Computed values

[r²SCAN+rVV10] amorphous Si87Al13 oxynitride with 43% N (remark: a learned potential made the glass; this method failed its lab check; its conductivities tend to be low): Allen-Feldman thermal conductivity at 100 K = 0.441 W/(m K), Allen-Feldman thermal conductivity at 150 K = 0.680 W/(m K), Allen-Feldman thermal conductivity at 200 K = 0.860 W/(m K), Allen-Feldman thermal conductivity at 250 K = 0.994 W/(m K), Allen-Feldman thermal conductivity at 400 K = 1.24 W/(m K), Allen-Feldman thermal conductivity at 500 K = 1.32 W/(m K)
[r²SCAN+rVV10] glassy 62Ga2O3-38In2O3 (mol%) (remark: a learned potential made the glass; this method failed its lab check; its conductivities tend to be low): Allen-Feldman thermal conductivity at 600 K = 0.916 W/(m K)
[r²SCAN+rVV10] amorphous As30S70 (remark: a learned potential made the glass; this method failed its lab check; its conductivities tend to be low): Allen-Feldman thermal conductivity at 600 K = 0.182 W/(m K)
[r²SCAN+rVV10] glassy As31Ag11S58 (remark: a learned potential made the glass; this method failed its lab check; its conductivities tend to be low): Allen-Feldman thermal conductivity at 100 K = 0.167 W/(m K), Allen-Feldman thermal conductivity at 150 K = 0.184 W/(m K), Allen-Feldman thermal conductivity at 200 K = 0.192 W/(m K), Allen-Feldman thermal conductivity at 250 K = 0.196 W/(m K), Allen-Feldman thermal conductivity at 400 K = 0.202 W/(m K), Allen-Feldman thermal conductivity at 500 K = 0.203 W/(m K)
[r²SCAN+rVV10] glassy 33.3Ga2O3–66.7HfO2 (mol%) (remark: a learned potential made the glass; this method failed its lab check; its conductivities tend to be low): Allen-Feldman thermal conductivity at 600 K = 0.939 W/(m K)
[r²SCAN+rVV10] glassy 76.5SiO2–12.3Na2O–11.1Li2O (mol%) (remark: a learned potential made the glass; this method failed its lab check; its conductivities tend to be low): Allen-Feldman thermal conductivity at 100 K = 0.436 W/(m K), Allen-Feldman thermal conductivity at 150 K = 0.601 W/(m K), Allen-Feldman thermal conductivity at 200 K = 0.714 W/(m K), Allen-Feldman thermal conductivity at 250 K = 0.795 W/(m K), Allen-Feldman thermal conductivity at 400 K = 0.937 W/(m K), Allen-Feldman thermal conductivity at 500 K = 0.989 W/(m K)
[r²SCAN+rVV10] glassy Si0.82Al0.18O0.456N0.969 (remark: a learned potential made the glass; this method failed its lab check; its conductivities tend to be low): Allen-Feldman thermal conductivity at 600 K = 1.64 W/(m K)
[r²SCAN+rVV10] glassy 91.3HfO2–8.7Nb2O5 (mol%) (remark: a learned potential made the glass; this method failed its lab check; its conductivities tend to be low): Allen-Feldman thermal conductivity at 100 K = 0.414 W/(m K), Allen-Feldman thermal conductivity at 150 K = 0.574 W/(m K), Allen-Feldman thermal conductivity at 200 K = 0.698 W/(m K), Allen-Feldman thermal conductivity at 250 K = 0.790 W/(m K), Allen-Feldman thermal conductivity at 400 K = 0.942 W/(m K), Allen-Feldman thermal conductivity at 500 K = 0.989 W/(m K)
[r²SCAN+rVV10] glassy 29.9Al2O3–49.4SiO2–20.8HfO2 (mol%) (remark: a learned potential made the glass; this method failed its lab check; its conductivities tend to be low): Allen-Feldman thermal conductivity at 600 K = 1.08 W/(m K)
[r²SCAN+rVV10] glassy 46.2TiO2–20Nb2O5–18.5Ta2O5–15.4Bi2O3 (mol%) (remark: a learned potential made the glass; this method failed its lab check; its conductivities tend to be low): Allen-Feldman thermal conductivity at 100 K = 0.350 W/(m K), Allen-Feldman thermal conductivity at 150 K = 0.484 W/(m K), Allen-Feldman thermal conductivity at 200 K = 0.582 W/(m K), Allen-Feldman thermal conductivity at 250 K = 0.654 W/(m K), Allen-Feldman thermal conductivity at 400 K = 0.775 W/(m K), Allen-Feldman thermal conductivity at 500 K = 0.815 W/(m K)
[r²SCAN+rVV10] glassy 43.9Ta2O5–56.1ZrO2 (mol%) (remark: a learned potential made the glass; this method failed its lab check; its conductivities tend to be low): Allen-Feldman thermal conductivity at 100 K = 0.387 W/(m K), Allen-Feldman thermal conductivity at 150 K = 0.531 W/(m K), Allen-Feldman thermal conductivity at 200 K = 0.637 W/(m K), Allen-Feldman thermal conductivity at 250 K = 0.714 W/(m K), Allen-Feldman thermal conductivity at 400 K = 0.845 W/(m K), Allen-Feldman thermal conductivity at 500 K = 0.887 W/(m K)
[r²SCAN+rVV10] glassy 67.5HfO2–32.5La2O3 (mol%) (remark: a learned potential made the glass; this method failed its lab check; its conductivities tend to be low): Allen-Feldman thermal conductivity at 600 K = 0.864 W/(m K)
[r²SCAN+rVV10] glassy 88SiO2–12ZrO2 (mol%) (remark: a learned potential made the glass; this method failed its lab check; its conductivities tend to be low): Allen-Feldman thermal conductivity at 600 K = 0.980 W/(m K)
[r²SCAN+rVV10] glassy 66.7SiO2–16.7K2O–16.7P2O5 (mol%) (remark: a learned potential made the glass; this method failed its lab check; its conductivities tend to be low): Allen-Feldman thermal conductivity at 100 K = 0.311 W/(m K), Allen-Feldman thermal conductivity at 150 K = 0.399 W/(m K), Allen-Feldman thermal conductivity at 200 K = 0.460 W/(m K), Allen-Feldman thermal conductivity at 250 K = 0.506 W/(m K), Allen-Feldman thermal conductivity at 400 K = 0.590 W/(m K), Allen-Feldman thermal conductivity at 500 K = 0.623 W/(m K)
[r²SCAN+rVV10] glassy 47.3SiO2–18.3Al2O3–34.3HfO2 (mol%) (remark: a learned potential made the glass; this method failed its lab check; its conductivities tend to be low): Allen-Feldman thermal conductivity at 600 K = 0.893 W/(m K)
[r²SCAN+rVV10] glassy 30.7Nb2O5–61.4TiO2–7.8SiO2 (mol%) (remark: a learned potential made the glass; this method failed its lab check; its conductivities tend to be low): Allen-Feldman thermal conductivity at 100 K = 0.453 W/(m K), Allen-Feldman thermal conductivity at 150 K = 0.633 W/(m K), Allen-Feldman thermal conductivity at 200 K = 0.763 W/(m K), Allen-Feldman thermal conductivity at 250 K = 0.857 W/(m K), Allen-Feldman thermal conductivity at 400 K = 1.01 W/(m K), Allen-Feldman thermal conductivity at 500 K = 1.07 W/(m K)